orthorhombic Ag₂SeO₄ (001) surface in Fddd, 2 O termination above Ag₂Se | r2SCAN | isotropic surface stress f (tensile positive): 0.2 N/m
NaRu2O4 in Pnma | HSE06 | largest sphere-integrated Ru moment magnitude: 0.92 μB | largest sphere-integrated O moment magnitude: 0.14 μB
PbCrF6 in R-3, on the lattice of PbMoF6 | PBEsol | magnetic moment per atom: 0.25 μB/atom
orthorhombic AlPO₄ in Ima2 | r2SCAN | hole effective mass along [001]: 1.8 m_e
orthorhombic perovskite ZrSrO₃ in Pnma | r2SCAN | conduction-band effective mass along b: 0.59 m_e | electron mass parallel to the a-axis: 0.97 m_e | electron effective mass me* along the c direction: 1.0 m_e
CaPtP in P-6m2 | r2SCAN | volume per atom: 19.9 Å^3/atom
monoclinic C₁₂H₁₂Br₂N₈ in C2/c | r2SCAN+rVV10 shifted to the HSE06 gap | refractive index at 589 nm for light polarized at 34° to a: 1.61 | refractive index n along [010] at λ = 589 nm: 1.91 | refractive index (589 nm, 45° from c): 1.95
tetragonal SnCdNaRbS₄ in I-4 | HSE06 | calculated band gap: 3.02 eV
cubic Mg₂₃Ce₆C in Fm-3m | r2SCAN | average Bader charge of Ce: 1.09 e | average Bader charge of Mg: -0.17 e | average Bader charge of C: -2.05 e
trigonal SnAu₆La₂ in P-3m1 | r2SCAN | Vzz(La): -6.34 ×10²¹ V/m² | lanthanum electric field gradient (EFG) asymmetry parameter: 0.00 | modulus of the lanthanum nuclear quadrupole coupling e²Qq/h: 31.6 MHz | highest La NQR frequency: 6.77 MHz | Vzz(Sn): 9.17 ×10²¹ V/m² | tin electric field gradient (EFG) asymmetry parameter: 0.00
simmonsite AlLiNa₂F₆ | r2SCAN | Vzz(Na): -0.55 ×10²¹ V/m² | sodium electric field gradient (EFG) asymmetry parameter: 0.41 | modulus of the sodium nuclear quadrupole coupling e²Qq/h: 1.38 MHz | highest Na NQR frequency: 0.710 MHz | Vzz(Li): -0.017 ×10²¹ V/m² | lithium electric field gradient (EFG) asymmetry parameter: 0.96
monoclinic Zn₂RuLa₈ in C2/m | r2SCAN (remark: metallic, and in good metals electrons carry most of the heat) | bulk-to-shear modulus ratio: 2.65 | vl: 2.63 km s⁻¹ | speed of sound (transverse waves): 1.32 km s⁻¹ | average speed of sound: 1.48 km s⁻¹ | Debye characteristic temperature: 140 K | κ_min: 0.30 W/m-K